{"compound": "Cd2MgHg2ZnS6", "space_group": "Cm", "system": "-1% equibiaxial strain in (001)", "method": "PET-OMAD-S (machine-learned potential)", "strain energy Es [meV per atom]": 1.101, "average in-plane stress (tensile positive) [GPa]": -0.755}
{"compound": "ordered Sc0.25In0.25Ga0.5N", "space_group": "P2/m", "system": "uniaxially strained by +3% along [001], zero transverse strain", "method": "GGA-PBEsol", "strain energy Es [meV per atom]": 10.29, "uniaxial stress σ (positive in tension) [GPa]": 10.65}
{"compound": "MgCN2", "space_group": "R-3m", "system": "-0.5% equibiaxial strain in (11-20)", "method": "MACE-MPA-0 (machine-learned potential)", "strain energy Es [meV per atom]": 0.479, "average in-plane stress (tensile positive) [GPa]": -1.334}
{"compound": "Sr4ZrPb3O12", "space_group": "P-1", "system": "+1.6% biaxial strain in the (010) plane", "method": "GGA-PBEsol", "strain energy Es [meV per atom]": 4.775, "average in-plane stress (tensile positive) [GPa]": 3.258}
{"compound": "BeCN2", "space_group": "I-4m2", "system": "+4.5% equibiaxial strain in (001)", "method": "TM", "strain energy Es [meV per atom]": 21.35, "average in-plane stress (tensile positive) [GPa]": 7.497}
{"compound": "chalcopyrite CuBS2", "system": "[110] axis strained uniaxially by +1%", "method": "r²SCAN", "strain energy Es [meV per atom]": 0.792, "uniaxial stress σ (positive in tension) [GPa]": 1.794}
{"compound": "ScRhZn4", "space_group": "F-43m", "system": "[001] axis strained uniaxially by +2.4%", "method": "SevenNet-0 (machine-learned potential)", "strain energy Es [meV per atom]": 0.784, "uniaxial stress σ (positive in tension) [GPa]": 0.707}
{"compound": "rock-salt CaO", "space_group": "Fm-3m", "system": "+0.8% equibiaxial strain in (111)", "method": "SevenNet-l3i5 (machine-learned potential)", "strain energy Es [meV per atom]": 1.218, "average in-plane stress (tensile positive) [GPa]": 1.704}
{"compound": "ordered BaHf0.5Zr0.5O3", "space_group": "P4/mmm", "system": "-0.8% equibiaxial strain in (001)", "method": "PET-OMat-S (machine-learned potential)", "strain energy Es [meV per atom]": 2.055, "average in-plane stress (tensile positive) [GPa]": -2.787}
{"compound": "ZnSiN2", "space_group": "R3m", "system": "-1% biaxial strain in the (10-10) plane", "method": "rev-vdW-DF2", "strain energy Es [meV per atom]": 2.384, "average in-plane stress (tensile positive) [GPa]": -3.578}
{"compound": "ordered Mg0.25Cd0.25Zn0.5Se0.5S0.5", "space_group": "C2", "system": "-2.25% equibiaxial strain in (001)", "method": "GGA-PBEsol", "strain energy Es [meV per atom]": 5.994, "average in-plane stress (tensile positive) [GPa]": -1.865}
{"compound": "BaCa3Ge4O12", "space_group": "Pm", "system": "-1.2% biaxial strain in the (100) plane", "method": "GGA-PBEsol", "strain energy Es [meV per atom]": 3.530, "average in-plane stress (tensile positive) [GPa]": -4.146}
{"compound": "rock-salt SnTe", "system": "[110] axis strained uniaxially by +1%", "method": "r²SCAN", "strain energy Es [meV per atom]": 0.572, "uniaxial stress σ (positive in tension) [GPa]": 0.566}
{"compound": "Ni3CuAl2", "space_group": "P3m1", "system": "-1.2% equibiaxial strain in (11-20)", "method": "MACE-MPA-0 (machine-learned potential)", "strain energy Es [meV per atom]": 2.926, "average in-plane stress (tensile positive) [GPa]": -3.227}
{"compound": "ScCr2Ge2", "space_group": "I4/mmm", "system": "-1% biaxial strain in the (001) plane", "method": "PET-OMat-S (machine-learned potential)", "strain energy Es [meV per atom]": 1.987, "average in-plane stress (tensile positive) [GPa]": -1.930}
{"compound": "C4H8I4Sn", "space_group": "P-42_1c", "system": "+1.5% equibiaxial strain in (110)", "method": "r2SCAN+D3(BJ)-ATM", "strain energy Es [meV per atom]": 0.444, "average in-plane stress (tensile positive) [GPa]": 0.247}